Calculated properties

We ran our DFT code (r2SCAN) on the cation-first Al3GaP2As2/Ga4PAs3 interface with Ga4PAs3 under +0% strain (remark: positive if it keeps its carrier in the second material) and found that its VBO is 0.413 eV and its ΔECB is -0.133 eV. When the anion-first AlGaAs2/GaAs interface with GaAs under −1.3% strain is calculated with VASP (LAK) (remark: positive if it keeps its carrier in the second material), the VBO is 0.297 eV and the ΔECB is 0.00873 eV. We ran VASP (PBE) on the cation-first Ga3InP4/GaAs interface with GaAs under −1% strain (remark: positive if it keeps its carrier in the second material) and found that its VBO is 0.417 eV and its ΔECB is 0.272 eV. When Al2AsSb on GaIn3As4 at −1% strain, cation first is calculated with HSE06 with PBE spin-orbit shift and PBE potential alignment (remark: positive if it keeps its carrier in the second material), the VBO is 0.0210 eV and the ΔECB is 0.661 eV. When Si3Ge5 on Ge (ε = −0.6%) is calculated with VASP (LAK) (remark: positive if it keeps its carrier in the second material), the VBO is 0.263 eV and the ΔECB is -0.132 eV. When the cation-first MgCd3Se4/Ga3InAs4 interface with Ga3InAs4 under +1% strain is calculated with our DFT code (r2SCAN) (remark: positive if it keeps its carrier in the second material), the VBO is 1.30 eV and the ΔECB is -0.249 eV.